| Formula | Symmetry | Case | Method | Mean bond length at the Ti site for 5-fold coordination [Å] | Mean bond length at the Nb site for 5-fold coordination [Å] |
|---|---|---|---|---|---|
| TiNbW2C3 | P2/m, #10 | (2+2) SL | r2SCAN | 2.161 | 2.201 |